CrCo (Pnma) by PBEsol → unit-cell volume 84.31 Å³, number of atoms in the cell 8
rhombohedral PdSnF6 (R-3, #148) by r2SCAN+rVV10 → volume of the unit cell (hexagonal axes) 324.0 Å³, number of atoms in the cell 24